First-principles data

| compound | theory | result |
|---|---|---|
| In(101)/CaZn₂P₂(0001) interface | r2SCAN+rVV10 | shortest interatomic distance across the interface 2.78 Å; potential step due to the interface dipole -0.46 eV |
| FeS₂(100)/InGaP₂(001) [zincblende (100)] interface | r2SCAN+rVV10 | shortest interatomic distance across the interface 2.37 Å |
| Sn(100)/K₃As(0001) interface | r2SCAN+rVV10 | shortest interatomic distance across the interface 2.84 Å; potential step due to the interface dipole 3.09 eV |
| TiN(100)/Na₃OCl(100) interface | r2SCAN+rVV10 | shortest interatomic distance across the interface 2.03 Å; potential step due to the interface dipole 1.33 eV |
| Pnnm NiSb2(101) on F-43m ScPdSb(100) | r2SCAN+rVV10 | shortest interatomic distance across the interface 2.70 Å; potential step due to the interface dipole 0.85 eV |
| P21/m HfTe3(001) on P4/nmm WO3(001) | r2SCAN+rVV10 | shortest interatomic distance across the interface 3.12 Å; potential step due to the interface dipole -1.90 eV |
| Cu₃VS₄(100)/Bi₂SiO₅(100) interface | r2SCAN+rVV10 | shortest interatomic distance across the interface 1.85 Å |
| I4/mmm Y2BiO2(103) on R-3m KYS2(10-14) | r2SCAN+rVV10 | shortest interatomic distance across the interface 2.20 Å; potential step due to the interface dipole 1.05 eV |
| Li(100)/LiCl(100) interface | r2SCAN+rVV10 | shortest interatomic distance across the interface 2.49 Å; potential step due to the interface dipole 1.02 eV |
| TbAs(100)/CdTe(100) interface | r2SCAN+rVV10 | shortest interatomic distance across the interface 2.64 Å; potential step due to the interface dipole -0.61 eV |
| Cr(100)/AgGaS₂(101) interface | r2SCAN+rVV10 | shortest interatomic distance across the interface 2.32 Å; potential step due to the interface dipole -1.10 eV |
| Sb(0001)/BaF₂(111) interface | r2SCAN+rVV10 | shortest interatomic distance across the interface 3.45 Å; potential step due to the interface dipole 0.262 eV |